Simulation summary

At the HSE06 hybrid DFT level, a nickel atom occupying a tantalum lattice site (Ni_Ta) in double perovskite strontium yttrium tantalate (remark: further charges may be stable) shows a (+2/-1) defect level above the top of the valence band of 0.91 eV, a (+2/-1) defect level below the bottom of the conduction band of 4.57 eV, a (-1/-2) defect level above the top of the valence band of 2.34 eV, a (-1/-2) defect level below the bottom of the conduction band of 3.13 eV, a (-2/-3) defect level above the top of the valence band of 2.62 eV and a (-2/-3) defect level below the bottom of the conduction band of 2.86 eV.
According to r2SCAN meta-GGA, ErPt2Si2 [I4/mmm, No. 139] has a N(EF) including spin-orbit coupling of 0.51 per eV per atom.
At the r2SCAN meta-GGA level, TaNi2Te2 [Pnma, No. 62] shows an interlayer slip barrier per unit area of 0.60 meV Å⁻² and a sliding barrier ΔE_slide (larger value if there are two inequivalent gaps) of 0.60 meV Å⁻².
According to r2SCAN meta-GGA, Sr2NiRh [Amm2, No. 38] has a mean-field critical temperature of 266 K and a paramagnetic Curie–Weiss temperature of 179 K.
According to r2SCAN+rVV10, Ba2AlPuS5 [Cmc21] has a magnetization M of 0.56 μ_B/atom.
At the HSE06 hybrid DFT level, a copper antisite on the tantalum site (Cu_Ta) in Rb2CuTaSe4 [Fddd, No. 70] shows a (+1/0) defect level above the top of the valence band of 0.29 eV, a donor ionization energy (+1/0) of 2.62 eV, an acceptor ionization energy (0/-1) of 1.63 eV, a (0/-1) defect level below the bottom of the conduction band of 1.28 eV, a (-1/-2) defect level above the top of the valence band of 1.96 eV and a (-1/-2) defect level below the bottom of the conduction band of 0.95 eV.
According to r2SCAN meta-GGA, ScZrTiB6 [P-6m2, No. 187] has a heat of formation of -1.01 eV atom⁻¹.
At the r2SCAN meta-GGA level, Ba2PdHfO6 [Fm-3m, No. 225] shows a fixed-lattice dE_VBM/dT at 300 K of 0.23 meV/K, a shift of the valence band top due to zero-point vibrations in a fixed cell of 182 meV and a phonon-induced shift of the valence band top at T = 300 K in a fixed cell of 223 meV.
According to r2SCAN+rVV10, La4P3 [R-3m, No. 166] has a ħω_p (intraband, unscreened) of 1.72 eV, a smallest eigenvalue of the unscreened plasma frequency tensor of 1.28 eV, a first (lowest) plasmon energy of 11.09 eV, a solar-weighted absorptance of an optically thick sample of 64 %, a T_lum (film thickness 10 nm) of 51 % and a bandwidth of hyperbolic dispersion of 0.00 eV.
At the HSE06 hybrid DFT level, PaI3Cl [C2/m, No. 12] shows a calculated direct band gap of 2.89 eV.
According to r2SCAN meta-GGA, La4PdZn3 [P4/mmm, No. 123] has a modulus of rigidity (G) of 20.0 GPa, a Young's modulus E of 53.5 GPa, a Poisson's coefficient ν of 0.34, a crystallographic density Dx of 6.84 g/cm^3, a modulus of hydrostatic compression of 54.3 GPa and an AU of 0.26.
According to r2SCAN meta-GGA, BaAg2In2 [I4/mmm] has a real part of the dielectric constant at a wavelength of 633 nm of -8.1 and an ε″(633 nm) of 14.
At the r2SCAN+rVV10 level, C17H9ClN2O2 [P-1, No. 2] shows a Bader partial charge averaged over C sites of 0.26 e, a Bader partial charge averaged over H sites of 0.09 e, a Bader partial charge averaged over O sites of -1.21 e, a Bader partial charge averaged over N sites of -1.29 e and a Bader partial charge averaged over Cl sites of -0.25 e.
At the rVV10 level, Se2Br [C2/m] (remark: without LO-TO splitting) shows a highest Γ-point phonon frequency of 236 cm⁻¹.
According to r2SCAN meta-GGA, the Si(111)–ReSi interface, with Se segregated at the interface has an interfacial energy γ of 0.92 J/m2.
At the r2SCAN meta-GGA level, Sc5Pd2Pt5 [C2/m, No. 12] shows a Fermi-level DOS projected onto Sc 3d orbitals (per eV per Sc atom) of 0.52, a Fermi-level DOS projected onto Pd 4d orbitals (per eV per Pd atom) of 0.22 and a Fermi-level DOS projected onto Pt 5d orbitals (per eV per Pt atom) of 0.20.